Computed values

Crystal, Symmetry, Functional, Result
Heusler ScCu2Ga, "Fm-3m, no. 225", DFT (r2SCAN), Sc 3d partial density of states at the Fermi level per eV per Sc atom 0.66; Cu 3d partial density of states at the Fermi level per eV per Cu atom 0.091; Ga 4s partial density of states at the Fermi level per eV per Ga atom 0.017; Ga 4p partial density of states at the Fermi level per eV per Ga atom 0.26
CaScPt2Zn2, "P-3m1, no. 164", DFT (r2SCAN), Ca 3d partial density of states at the Fermi level per eV per Ca atom 0.47; Sc 3d partial density of states at the Fermi level per eV per Sc atom 1.25; Pt 5d partial density of states at the Fermi level per eV per Pt atom 0.19; Zn 3d partial density of states at the Fermi level per eV per Zn atom 0.008
Nb6ZnSn, "Cmmm, no. 65", DFT (r2SCAN), Nb 4d partial density of states at the Fermi level per eV per Nb atom 0.70; Zn 3d partial density of states at the Fermi level per eV per Zn atom 0.019; Sn 5s partial density of states at the Fermi level per eV per Sn atom 0.012; Sn 5p partial density of states at the Fermi level per eV per Sn atom 0.18
LaRh2Al3, "P6/mmm, no. 191", DFT (r2SCAN), La 5d partial density of states at the Fermi level per eV per La atom 0.76; La 4f partial density of states at the Fermi level per eV per La atom 0.070; Rh 4d partial density of states at the Fermi level per eV per Rh atom 0.48; Al 3p partial density of states at the Fermi level per eV per Al atom 0.42
YMgGaGe2, "P3m1, no. 156", DFT (r2SCAN), Y 4d partial density of states at the Fermi level per eV per Y atom 0.25; Ga 4s partial density of states at the Fermi level per eV per Ga atom 0.041; Ga 4p partial density of states at the Fermi level per eV per Ga atom 0.042; Ge 4s partial density of states at the Fermi level per eV per Ge atom 0.009; Ge 4p partial density of states at the Fermi level per eV per Ge atom 0.093
Ca2GaSnN, P21/m, DFT (r2SCAN), Ca 3d partial density of states at the Fermi level per eV per Ca atom 0.081; Ga 4s partial density of states at the Fermi level per eV per Ga atom 0.010; Ga 4p partial density of states at the Fermi level per eV per Ga atom 0.15; Sn 5s partial density of states at the Fermi level per eV per Sn atom 0.001; Sn 5p partial density of states at the Fermi level per eV per Sn atom 0.069; N 2p partial density of states at the Fermi level per eV per N atom 0.034
Pd2Pt3In2, "C2/m, no. 12", DFT (r2SCAN), Pd 4d partial density of states at the Fermi level per eV per Pd atom 0.36; Pt 5d partial density of states at the Fermi level per eV per Pt atom 0.52; In 5s partial density of states at the Fermi level per eV per In atom 0.068; In 5p partial density of states at the Fermi level per eV per In atom 0.32
La3NiSn7, "Amm2, no. 38", DFT (r2SCAN), La 5d partial density of states at the Fermi level per eV per La atom 0.45; La 4f partial density of states at the Fermi level per eV per La atom 0.096; Ni 3d partial density of states at the Fermi level per eV per Ni atom 0.42; Sn 5s partial density of states at the Fermi level per eV per Sn atom 0.048; Sn 5p partial density of states at the Fermi level per eV per Sn atom 0.29
Ta4InGeC2, "P-6m2, no. 187", DFT (r2SCAN), Ta 5d partial density of states at the Fermi level per eV per Ta atom 0.51; In 5s partial density of states at the Fermi level per eV per In atom 0.041; In 5p partial density of states at the Fermi level per eV per In atom 0.16; Ge 4s partial density of states at the Fermi level per eV per Ge atom 0.032; Ge 4p partial density of states at the Fermi level per eV per Ge atom 0.35; C 2p partial density of states at the Fermi level per eV per C atom 0.092
KAmSe2, "R-3m, no. 166", r²SCAN+rVV10, Am 6d partial density of states at the Fermi level per eV per Am atom 0.065; Am 5f partial density of states at the Fermi level per eV per Am atom 1.81; Se 4p partial density of states at the Fermi level per eV per Se atom 0.30
Zr4PdGa, "P4/mcc, no. 124", DFT (r2SCAN), Zr 4d partial density of states at the Fermi level per eV per Zr atom 0.83; Pd 4d partial density of states at the Fermi level per eV per Pd atom 0.14; Ga 4s partial density of states at the Fermi level per eV per Ga atom 0.023; Ga 4p partial density of states at the Fermi level per eV per Ga atom 0.33
Zn2Al3, "C2/m, no. 12", DFT (r2SCAN), Zn 3d partial density of states at the Fermi level per eV per Zn atom 0.013; Al 3p partial density of states at the Fermi level per eV per Al atom 0.30
AgCuIrF6, "P42nm, no. 102", DFT (r2SCAN), Ag 4d partial density of states at the Fermi level per eV per Ag atom 0.43; Cu 3d partial density of states at the Fermi level per eV per Cu atom 1.20; Ir 5d partial density of states at the Fermi level per eV per Ir atom 1.20; F 2p partial density of states at the Fermi level per eV per F atom 0.12
Ba5Mg18Si13, P-62m, DFT (r2SCAN), Ba 5d partial density of states at the Fermi level per eV per Ba atom 0.27; Si 3p partial density of states at the Fermi level per eV per Si atom 0.081
Sc3IrGa2AlGe2, Amm2, DFT (r2SCAN), Ge 4p partial density of states at the Fermi level per eV per Ge atom 0.062
Y10RuGa3, "P63/mmc, no. 194", DFT (r2SCAN), Y 4d partial density of states at the Fermi level per eV per Y atom 0.85; Ru 4d partial density of states at the Fermi level per eV per Ru atom 0.20; Ga 4s partial density of states at the Fermi level per eV per Ga atom 0.031; Ga 4p partial density of states at the Fermi level per eV per Ga atom 0.53
Ba2SrCaAu, "P4/mmm, no. 123", DFT (r2SCAN), Ba 5d partial density of states at the Fermi level per eV per Ba atom 0.81; Sr 4d partial density of states at the Fermi level per eV per Sr atom 0.84; Ca 3d partial density of states at the Fermi level per eV per Ca atom 0.31; Au 5d partial density of states at the Fermi level per eV per Au atom 0.028
Mg2Rh12As7, "P-6, no. 174", DFT (r2SCAN), Rh 4d partial density of states at the Fermi level per eV per Rh atom 0.62; As 4s partial density of states at the Fermi level per eV per As atom 0.048; As 4p partial density of states at the Fermi level per eV per As atom 0.21
SrRhAl6, "P4/mmm, no. 123", DFT (r2SCAN), Sr 4d partial density of states at the Fermi level per eV per Sr atom 0.34; Rh 4d partial density of states at the Fermi level per eV per Rh atom 0.27; Al 3p partial density of states at the Fermi level per eV per Al atom 0.28
YMg9Zn2, "I41/amd, no. 141", DFT (r2SCAN), Y 4d partial density of states at the Fermi level per eV per Y atom 1.52; Zn 3d partial density of states at the Fermi level per eV per Zn atom 0.004
MoCoZn, "I4mm, no. 107", DFT (r2SCAN), Mo 4d partial density of states at the Fermi level per eV per Mo atom 0.59; Co 3d partial density of states at the Fermi level per eV per Co atom 0.39; Zn 3d partial density of states at the Fermi level per eV per Zn atom 0.018
RhHf3S6, "R-3, no. 148", DFT (r2SCAN), Rh 4d partial density of states at the Fermi level per eV per Rh atom 0.92; Hf 5d partial density of states at the Fermi level per eV per Hf atom 0.49; S 3p partial density of states at the Fermi level per eV per S atom 0.094
Ni2HfGa, "P63/mmc, no. 194", DFT (r2SCAN), Ni 3d partial density of states at the Fermi level per eV per Ni atom 0.37; Hf 5d partial density of states at the Fermi level per eV per Hf atom 0.68; Ga 4s partial density of states at the Fermi level per eV per Ga atom 0.022; Ga 4p partial density of states at the Fermi level per eV per Ga atom 0.53
Ca2Ni2RhGe2, Pmma, DFT (r2SCAN), Ca 3d partial density of states at the Fermi level per eV per Ca atom 0.27; Ni 3d partial density of states at the Fermi level per eV per Ni atom 0.46; Rh 4d partial density of states at the Fermi level per eV per Rh atom 0.75; Ge 4s partial density of states at the Fermi level per eV per Ge atom 0.016; Ge 4p partial density of states at the Fermi level per eV per Ge atom 0.39
Y2Te, Pnma, r²SCAN+rVV10, Y 4d partial density of states at the Fermi level per eV per Y atom 0.89; Te 5s partial density of states at the Fermi level per eV per Te atom 0.007; Te 5p partial density of states at the Fermi level per eV per Te atom 0.068
PtCu6Ag, "P4/mmm, no. 123", DFT (r2SCAN), Pt 5d partial density of states at the Fermi level per eV per Pt atom 0.19; Cu 3d partial density of states at the Fermi level per eV per Cu atom 0.092; Ag 4d partial density of states at the Fermi level per eV per Ag atom 0.032
LaCo4Sn6, I-42m, DFT (r2SCAN), La 5d partial density of states at the Fermi level per eV per La atom 0.36; La 4f partial density of states at the Fermi level per eV per La atom 0.069; Co 3d partial density of states at the Fermi level per eV per Co atom 0.81; Sn 5s partial density of states at the Fermi level per eV per Sn atom 0.034; Sn 5p partial density of states at the Fermi level per eV per Sn atom 0.20
Y2PdZn, "P4/mmm, no. 123", DFT (r2SCAN), Y 4d partial density of states at the Fermi level per eV per Y atom 0.72; Pd 4d partial density of states at the Fermi level per eV per Pd atom 0.15; Zn 3d partial density of states at the Fermi level per eV per Zn atom 0.013
Ba3Mn2MoO9, "P-3m1, no. 164", r²SCAN+U, Ba 5d partial density of states at the Fermi level per eV per Ba atom 0.00; Mn 3d partial density of states at the Fermi level per eV per Mn atom 0.11; Mo 4d partial density of states at the Fermi level per eV per Mo atom 0.009; O 2p partial density of states at the Fermi level per eV per O atom 0.021
Zr3VCo8, R3m, DFT (r2SCAN), Zr 4d partial density of states at the Fermi level per eV per Zr atom 0.66; V 3d partial density of states at the Fermi level per eV per V atom 1.00; Co 3d partial density of states at the Fermi level per eV per Co atom 0.86
Mg8Ag2In, C2/m, DFT (r2SCAN), Ag 4d partial density of states at the Fermi level per eV per Ag atom 0.019; In 5s partial density of states at the Fermi level per eV per In atom 0.071; In 5p partial density of states at the Fermi level per eV per In atom 0.57
Mo, "Pm-3n, no. 223", DFT (r2SCAN), Mo 4d partial density of states at the Fermi level per eV per Mo atom 0.47